Within r2SCAN+rVV10 shifted to the HSE06 gap, USe2O7 (P-1) is found to have a n(0) of 1.84, a high-frequency dielectric constant of 3.39, an optical constant n at 589 nm of 1.88, a Δn (long-wavelength limit) of 0.070, a birefringence at a wavelength of 589 nm of 0.078 and a constringence of 31.
triclinic C$_{12}$H$_{13}$O$_{9}$Rb (P$\bar{1}$, triclinic) was studied in r2SCAN+rVV10 shifted to the HSE06 gap, where its n(0) equals 1.64, its high-frequency dielectric constant equals 2.70, its optical constant n at 589 nm equals 1.66, its Δn (long-wavelength limit) equals 0.051, its birefringence at a wavelength of 589 nm equals 0.052 and its constringence equals 53.
Within r2SCAN shifted to the HSE06 gap, monoclinic BaSrBi$_{2}$O$_{6}$ (P2$_{1}$, monoclinic) is found to have a n(0) of 2.52, a high-frequency dielectric constant of 6.35, an optical constant n at 589 nm of 4.46, a Δn (long-wavelength limit) of 0.062, a birefringence at a wavelength of 589 nm of 0.678 and a direct absorption onset at α = 1 μm⁻¹ of 1.99 eV.
cubic Cs$_{4}$Ca$_{3}$InCl$_{12}$ (Im$\bar{3}$m, cubic) was studied in r2SCAN+rVV10 shifted to the HSE06 gap, where its n(0) equals 1.79, its high-frequency dielectric constant equals 3.21, its optical constant n at 589 nm equals 1.72, its direct absorption onset at α = 1 μm⁻¹ equals 1.20 eV, its calculated offset of the absorption onset above the band gap equals 0.17 eV and its direct absorption onset at α = 10 μm⁻¹ equals 1.20 eV.
TiVCl6 (P-31m) was studied in r2SCAN+U+rVV10 shifted to the HSE06 gap, where its n(0) equals 2.27, its high-frequency dielectric constant equals 5.14, its Δn (long-wavelength limit) equals 0.789, its birefringence at a wavelength of 589 nm equals 1.806, its direct absorption onset at α = 1 μm⁻¹ equals 1.49 eV and its calculated offset of the absorption onset above the band gap equals 0.02 eV.
orthorhombic KZnAuSe$_{2}$ (Cmme, orthorhombic) was studied in r2SCAN+rVV10 shifted to the HSE06 gap, where its n(0) equals 2.44, its high-frequency dielectric constant equals 5.94, its optical constant n at 589 nm equals 2.64, its Δn (long-wavelength limit) equals 0.164, its birefringence at a wavelength of 589 nm equals 0.299 and its direct absorption onset at α = 1 μm⁻¹ equals 2.60 eV.
triclinic C$_{20}$H$_{10}$O$_{4}$ (P$\bar{1}$, triclinic) was studied in r2SCAN+rVV10 shifted to the HSE06 gap, where its n(0) equals 1.93, its high-frequency dielectric constant equals 3.72, its optical constant n at 589 nm equals 2.08, its Δn (long-wavelength limit) equals 0.256, its birefringence at a wavelength of 589 nm equals 0.317 and its direct absorption onset at α = 1 μm⁻¹ equals 2.79 eV.
Within r2SCAN+rVV10 shifted to the HSE06 gap, orthorhombic Ba$_{2}$GaTiSe$_{5}$ (Cmc2$_{1}$, orthorhombic) is found to have a n(0) of 2.50, a high-frequency dielectric constant of 6.23, an optical constant n at 589 nm of 2.72, a Δn (long-wavelength limit) of 0.123, a birefringence at a wavelength of 589 nm of 0.284 and a direct absorption onset at α = 1 μm⁻¹ of 1.98 eV.
Within r2SCAN+rVV10 shifted to the HSE06 gap, C26H37ClO6SSi (P1) is found to have a n(0) of 1.66, a high-frequency dielectric constant of 2.74, an optical constant n at 589 nm of 1.68, a Δn (long-wavelength limit) of 0.062, a birefringence at a wavelength of 589 nm of 0.067 and a constringence of 37.
rhombohedral FrRb$_{3}$Au$_{4}$ (R$\bar{3}$m, rhombohedral) was studied in r2SCAN shifted to the HSE06 gap + SOC, where its n(0) equals 2.57, its high-frequency dielectric constant equals 6.63, its optical constant n at 589 nm equals 3.21, its Δn (long-wavelength limit) equals 0.003, its birefringence at a wavelength of 589 nm equals 0.001 and its direct absorption onset at α = 1 μm⁻¹ equals 1.55 eV.
Within r2SCAN shifted to the HSE06 gap, 6H-Ba3CeRu2O9 is found to have a n(0) of 2.61, a high-frequency dielectric constant of 6.81, an optical constant n at 589 nm of 2.35, a Δn (long-wavelength limit) of 0.382, a birefringence at a wavelength of 589 nm of 0.694 and a direct absorption onset at α = 1 μm⁻¹ of 1.58 eV.
orthorhombic LiP (P2$_{1}$2$_{1}$2$_{1}$, orthorhombic) was studied in r2SCAN shifted to the HSE06 gap, where its n(0) equals 2.96, its high-frequency dielectric constant equals 8.75, its optical constant n at 589 nm equals 3.55, its Δn (long-wavelength limit) equals 0.140, its birefringence at a wavelength of 589 nm equals 0.303 and its direct absorption onset at α = 1 μm⁻¹ equals 1.89 eV.